Calculated properties

PBEsol predicts that Rb6H4IBr (C2/m) (on the lattice of Cs6H4IBr) has a low-frequency dielectric constant of 13.5.
r2SCAN+U predicts that Cu₆FeO₈ (Fm-3m, #225) has a magnetization M of 0.27 μB/atom.
r2SCAN predicts that Cu6AuAl2 (P-1) has an imaginary part of the dielectric constant due to interband transitions at 0.5 eV of 85, an imaginary part of the dielectric constant due to interband transitions at 0.75 eV of 37, an imaginary part of the dielectric constant due to interband transitions at 1 eV of 20, an imaginary part of the dielectric constant due to interband transitions at 1.25 eV of 9.5, an imaginary part of the dielectric constant due to interband transitions at 1.5 eV of 6.0 and an imaginary part of the dielectric constant due to interband transitions at 2 eV of 3.7.
r2SCAN+rVV10 predicts that In₂BiSbS₂ (Cm, #8) has an energy of mixing ΔE_mix (reference states: InSbS and InBiS, both in space group C2/m) of -0.190 meV/atom.
CHGNet 0.3.0 (machine-learned potential) gives Ga₅N₃As₂ (R3m, #160) (remark: doubtful: it relaxed to a cell whose proportions differ from the given one's by over 8%) a wavenumber of the lowest-lying optical phonon at the Brillouin zone centre (negative if imaginary) of 34.72 cm-1.
HSE06 gives Pt₂Pd₃ (I4/mmm, #139) a calculated band gap E_g of 0.00 eV.
r2SCAN gives K₂TiF₆ (Fm-3m, #225) an absorption edge at α = 10 μm⁻¹ of 5.797 eV, a power reflection coefficient at 589 nm of 4.654 %, a n(589 nm) of 1.550, an extinction coefficient k at 589 nm of 0.000, a n(193 nm) of 1.801 and an extinction coefficient k at 193 nm of 1.383. When K2TiF6 (P-3m1) is measured, the refractive index is 1.475 (at 589 nm).
r2SCAN gives the (0001) face of BaScPd₂Ga₂ (P-3m1, #164) (top layer half a layer of Ba, then PdGa) a Δz of surface Ba (positive away from the slab center) of -0.36 Å.
optB86b-vdW predicts that Co₂PtAl₃ (P4/mmm, #123) has an electronic density of states near the Fermi level (within about 0.2 eV) of 0.336 states/eV per atom.
r2SCAN predicts that Ba₃InAl₂O₈ (C2/m, #12) has a formation energy relative to the convex hull of 70 meV/atom, a cohesive energy E_c of 5.53 eV/atom and a density ρ of 5.51 g/cm^3.
r2SCAN predicts that the (010) face of AgBO₂ (Cc, #9) (top layer Ag, then O) has a mean of the two principal surface stresses (tension positive) of 0.3 N/m.
r2SCAN predicts that BaZn₃O₄ (C222₁, #20) has a density ρ of 5.27 g/cm^3, a formation energy with respect to competing phases of 71 meV/atom and a cohesive energy E_c of 4.11 eV/atom.
r2SCAN predicts that LiAg₅F₈ (C2, #5) has a hole effective mass at 18° from the c axis of 4.5 m_e, a hole mass along the b-axis of 5.7 m_e and a hole effective mass at 18° from the a* axis of 11 m_e.
r2SCAN+U gives V₃(PO₄)₄ (P2₁/c, #14) a hole mass along the b-axis of 3.8 m_e and a hole effective mass at 26° from the a* axis of 13 m_e.
r2SCAN gives AlB₄P₄Sb (I-4, #82) (remark: without LO-TO splitting) a top zone-centre optical mode of 727 cm-1.
HSE06 predicts that Cd₂(SO₄)(OH)₂ (C2/c, #15) has a high-frequency dielectric constant of 2.77, a refraction index of 1.67, a birefringence δ of 0.030, a reflectance in the transparent region below the gap of 0.062 and an electronic contribution to the polarizability of 11.6 Å³ per formula unit.